{"compound": "La3Si3Sb", "space_group": "Immm", "method": "r²SCAN", "total magnetic moment [μB/formula unit]": 0.00}
{"compound": "MgGdPd4In2", "space_group": "R-3m", "method": "r²SCAN", "remark": "another spin order may be lower", "total spin moment [μB/formula unit]": 7.15}
{"compound": "cerium antimonide (Ce5Sb3)", "space_group": "P63/mcm, no. 193", "method": "r2SCAN+rVV10", "net moment [μB/formula unit]": 4.18}
{"compound": "Gd2Mg3Au5", "space_group": "R-3m", "method": "r2SCAN+rVV10", "magnetic moment [μB per formula unit]": 0.00}
{"compound": "iron ruthenium boride (FeRu2B)", "space_group": "P-6m2, no. 187", "method": "r²SCAN", "net moment [μB/formula unit]": 0.00}
{"compound": "La2CoFeO6", "space_group": "Fm-3m", "method": "GGA-PBEsol", "remark": "other calculations of this phase find no net moment", "total magnetic moment per formula unit [μB]": 5.02}
{"compound": "NaMg4Te4I", "space_group": "P213", "method": "r2SCAN+rVV10", "total magnetic moment per formula unit [μB]": 0.00}
{"compound": "BaHf(BO3)2", "space_group": "R-3, no. 148", "method": "r²SCAN", "net moment [μB/formula unit]": 0.00}
{"compound": "SrNi2Ge2O7", "space_group": "Cmcm, no. 63", "method": "PBE+U", "magnetic moment [μB/formula unit]": 0.00}
{"compound": "zirconium vanadium tin carbide (Zr3V2Sn3C)", "space_group": "P63/mcm, no. 193", "method": "r²SCAN", "net magnetic moment per formula unit [μB]": 0.00}
{"compound": "Na2MnFe2(PO4)3", "space_group": "C2/c", "method": "r2SCAN+U", "net moment per formula unit [μB]": 0.00}
{"compound": "CaPd2H", "space_group": "Fd-3m", "method": "r²SCAN", "magnetic moment [μB/formula unit]": 0.00}
{"compound": "cubic InN", "method": "r2SCAN+rVV10", "total spin moment [μB per formula unit]": 0.00}
{"compound": "intermetallic MnPt", "space_group": "P4/mmm, no. 123", "method": "rev-vdW-DF2", "remark": "in its own antiferromagnetic order", "magnetic moment [μB/formula unit]": 0.00}
{"compound": "potassium lead telluride (K2Pb2Te3)", "space_group": "I213, no. 199", "method": "r2SCAN+rVV10", "magnetic moment per formula unit [μB]": 0.00}
{"compound": "Cs3B4C32", "space_group": "P2/m, no. 10", "method": "r²SCAN", "total magnetic moment [μB/formula unit]": 0.00}
{"compound": "Rh2O3(II)-type Fe2O3", "method": "r²SCAN", "remark": "other calculations of this phase find no net moment", "net moment per formula unit [μB]": 10.00}
{"compound": "IrRhCo2", "space_group": "R-3m", "method": "GGA-PBE", "remark": "another spin order may be lower", "magnetic moment per formula unit [μB]": 3.59}
{"compound": "BeB2", "space_group": "P63/mmc", "method": "r2SCAN+rVV10", "total magnetic moment [μB per formula unit]": 0.00}
{"compound": "MnCrTi(PO4)3", "space_group": "R3c, no. 161", "method": "r2SCAN+U", "remark": "the magnetic order is undecided", "magnetic moment per formula unit [μB]": 2.00}
{"compound": "nickel indium telluride (Ni6InTe2)", "space_group": "I4mm, no. 107", "method": "r2SCAN+rVV10", "net magnetic moment [μB/formula unit]": 0.00}
{"compound": "PdSeS", "space_group": "Cc", "method": "r2SCAN+rVV10", "magnetic moment [μB/formula unit]": 0.00}
{"compound": "Heusler Cu2NiSn", "method": "GGA-PBEsol", "total spin moment [μB/formula unit]": 0.00}
{"compound": "GeSbTe", "space_group": "P-3m1, no. 164", "method": "vdW-DF3-opt2", "total spin moment per formula unit [μB]": 0.00}
{"compound": "Ti2TcO6", "space_group": "C2/m", "method": "r²SCAN", "magnetic moment [μB/formula unit]": 0.00}
{"compound": "lithium magnesium indium oxide (LiMg6InO8)", "space_group": "I4/mmm, no. 139", "method": "r2SCAN+rVV10", "magnetic moment [μB per formula unit]": 0.00}
{"compound": "rock-salt UAs", "method": "MS-PBEl", "remark": "another spin order may be lower", "magnetic moment [μB per formula unit]": 2.53}
{"compound": "Sr3Ru4O16", "space_group": "P-4", "method": "r²SCAN", "remark": "the magnetic order is undecided", "net moment [μB/formula unit]": 2.00}
{"compound": "BaTiO2(O2)", "space_group": "P4bm", "method": "r²SCAN", "net moment per formula unit [μB]": 0.00}
{"compound": "copper zirconium fluoride (CuZrF6)", "space_group": "C2/m, no. 12", "method": "PBEsol+SOC", "remark": "other calculations of this phase find no net moment", "net magnetic moment [μB per formula unit]": 0.99}
{"compound": "sodium calcium ruthenium oxide (NaCa3RuO6)", "space_group": "R-3c, no. 167", "method": "r²SCAN", "net moment per formula unit [μB]": 0.00}
{"compound": "sodium titanium oxide (Na2Ti5O10)", "space_group": "Cmcm, no. 63", "method": "r²SCAN", "remark": "the magnetic order is undecided", "total spin moment [μB/formula unit]": 0.00}